Computed values

Task: estimate the LDA result for trigonal gallium indium nitride Ga2InN3 in P3m1, #156.
Answer: unit cell volume (Z = 1) 75.59 Å³

Q: What does MACE-MPA-0 (machine-learned potential) give for triclinic Tl3YLa2S3TeSe2 in P1, #1?
A: The unit cell volume (Z = 1) is 377.2 Å³ and the volume per atom is 31.43 Å³.

Task: estimate the GGA-PBEsol result for BaRh2Ga3 in P6/mmm.
Answer: unit cell volume 113.4 Å³ and number of formula units Z 1

Q: What does PET-MAD-S 1.6 (machine-learned potential) give for hexagonal Pd2Ge in P-62m?
A: The unit cell volume is 135.5 Å³ and the number of formula units Z is 3.

Task: estimate the LDA result for orthorhombic aluminum indium nitride AlIn2N3 in Imm2, #44.
Answer: volume of the conventional unit cell 160.4 Å³, number of atoms in the cell 12 and volume per atom 13.36 Å³

Q: What does HSEsol give for DyAgTe2 in P-421m?
A: The unit cell volume is 227.8 Å³, the number of formula units Z is 2 and the volume per atom is 28.47 Å³.

Task: estimate the r²SCAN result for tetragonal magnesium lithium tin sulfide MgLi2SnS4 in I-42m, #121.
Answer: unit cell volume 353.2 Å³ and number of formula units Z 2

Task: estimate the r²SCAN result for Hg2GeTe4 in I-42m.
Answer: unit cell volume 492.6 Å³ and number of formula units Z 2

Q: What does PET-OMAD-S (machine-learned potential) give for rhombohedral rubidium scandium selenide RbScSe2 in R-3m, #166?
A: The volume of the conventional unit cell (hexagonal axes, 12 atoms) is 319.7 Å³.

Q: What does PBE+D3(BJ) give for monoclinic In6Te4SeS in Cm, #8?
A: The conventional cell volume is 695.1 Å³ and the number of formula units Z is 2.

Task: estimate the r²SCAN+rVV10 result for orthorhombic Cs8P2S in Immm, #71.
Answer: volume of the unit cell 893.4 Å³ and number of formula units Z 2

Q: What does GGA-PBEsol give for monoclinic GaNa3P2O8 in C2/m, #12?
A: The volume of the unit cell is 312.1 Å³ and the number of atoms in the cell is 28.

Task: estimate the BEEF-vdW result for orthorhombic Al3Cu3Ni3Nb2Ti in Imm2, #44.
Answer: unit cell volume 329.6 Å³ and number of formula units Z 2

Task: estimate the r²SCAN result for orthorhombic lanthanum nickel silicide LaNi5Si2 in Immm, #71.
Answer: volume of the unit cell 222.1 Å³ and number of formula units Z 2

Task: estimate the EAM (force field) result for L10 FePd in P4/mmm.
Answer: cell volume (Z = 1) 26.73 Å³

Q: What does r²SCAN give for ScAuAs2 in P4/nmm?
A: The unit-cell volume (8 atoms) is 149.6 Å³.

Q: What does GGA-PBEsol give for double perovskite Cs2AgInBr6 in Fm-3m?
A: The unit cell volume (40 atoms) is 1300 Å³ and the volume per atom is 32.51 Å³.

Task: estimate the PET-OMat-S (machine-learned potential) result for Li18Si3Ge5 in P3m1.
Answer: cell volume 398.7 Å³ and number of atoms in the cell 26

Task: estimate the r²SCAN+rVV10 result for rhombohedral francium iridium chloride FrIrCl6 in R-3m, #166.
Answer: unit cell volume (hexagonal axes, Z = 3) 701.8 Å³ and volume per atom 29.24 Å³

Task: estimate the HSE result for scheelite NbLaO4.
Answer: volume of the conventional unit cell (Z = 4) 338.5 Å³

Task: estimate the PET-OMAD-S (machine-learned potential) result for trigonal tantalum niobium phosphide TaNbP2 in P3m1, #156.
Answer: conventional cell volume (12 atoms) 192.4 Å³

Task: estimate the r²SCAN result for Pt5AlSi in P4/mmm.
Answer: cell volume 105.5 Å³ and number of atoms in the cell 7

Q: What does r²SCAN+rVV10 give for orthorhombic Sc-Ta-Fe compound Sc2TaFe in Imm2, #44?
A: The unit cell volume (8 atoms) is 143.3 Å³.

Task: estimate the r²SCAN+rVV10 result for C22H10F6 in P21/c.
Answer: cell volume V 763.8 Å³ and number of atoms in the cell 76

Q: What does rev-vdW-DF2 give for tetragonal yttrium nickel silicide YNi2Si2 in I4/mmm, #139?
A: The unit cell volume (Z = 2) is 148.3 Å³.

Task: estimate the r²SCAN result for orthorhombic Al-Zn compound Al5Zn in Pmma, #51.
Answer: unit cell volume (Z = 2) 190.0 Å³

Task: estimate the MACE-MPA-0 (machine-learned potential) result for trigonal GaB2AsSb2 in P3m1, #156 (remark: doubtful: it relaxed to a cell whose proportions differ from the given one's by over 8%).
Answer: volume of the conventional unit cell 117.3 Å³ and number of formula units Z 1

Q: What does GGA-PBEsol give for orthorhombic iridium germanide IrGe2 in Pnnm, #58?
A: The volume of the conventional unit cell (6 atoms) is 101.6 Å³.

Q: What does r²SCAN+U give for trigonal bismuth iron oxide BiFeO3 in P31c, #159?
A: The conventional cell volume is 265.6 Å³ and the number of atoms in the cell is 20.

Task: estimate the r²SCAN result for monoclinic Sr12Si3GeO4 in Pm, #6.
Answer: unit-cell volume 516.2 Å³ and number of atoms in the cell 20

Q: What does r²SCAN+U+rVV10 give for orthorhombic potassium manganese chloride K2MnCl4 in Cmce, #64?
A: The cell volume (28 atoms) is 766.4 Å³ and the volume per atom is 27.37 Å³.

Task: estimate the PET-OMat-S (machine-learned potential) result for orthorhombic Zn-Sn compound ZnSn4 in Ccce, #68.
Answer: unit cell volume (Z = 4) 519.0 Å³ and volume per atom 25.95 Å³